DFT results

Within HISS, Cu2SnTe3 [Imm2] (remark: doubtful) is found to have a calculated energy gap of 0.53 eV.
Within r²SCAN+U, the (01$\bar{1}$8) face of cobalt carbonate [R$\bar{3}$c, #167] (outermost layer O, subsurface CoCO, from the bulk band edges) is found to have a surface electron affinity χ of 3.67 eV.
RbCaVBr6 [P312] was studied in r²SCAN with spin–orbit coupling, where its orbital magnetic moment of vanadium with spins along c equals 0.008 μB and its V orbital magnetic moment (spin quantization axis along [1 $\bar{1}$ 0]) equals -0.033 μB.
Within r²SCAN, Al$_{5}$RhSc [P4/mmm, #123] is found to have a ρλ figure of merit along the worst transport axis of 20.8 ×10⁻¹⁶ Ω m².